Simulation summary

Formula  Space group  Functional  Remark  Magnetic moment [μB/formula unit]
Ta2Co3Al3  P-4m2  r2SCAN  another spin order may be lower  4.77
Cr2InGaO6  Pm  PBEsol  another spin order may be lower  5.99
Tl2Sc7N6  P63/mmc  r2SCAN+rVV10  -  0.00
NaScMnCl6  P312  PBEsol  another spin order may be lower  5.00
LaSmO3  P-3m1  r2SCANh  4f moments left out  0.00
NaFeF6  R-3  r2SCAN+U  the magnetic order is undecided  3.00
LiMgHf2Ir2AlSn  R3m  r2SCAN  -  0.00
Mn4Zn3Pd  Im-3m  WC  -  0.00
HfAl4GeSb  Amm2  r2SCAN  -  0.00
Mn2NiGaN  P4/mmm  LDA  other calculations of this phase find no net moment  2.93
HfFeAl  P-62m  r2SCAN  -  0.29
Sr2Co3O3S2  Pbam  r2SCAN  not the ground state  7.89
Ba5W2O11  P1  r2SCAN  -  0.00
Co8Si  I4/mmm  r2SCAN  -  13.9
Pd7H5  Immm  r2SCAN  -  0.00
Li2MnBr4  Cmmm  PBEsol  other calculations of this phase find no net moment  5.00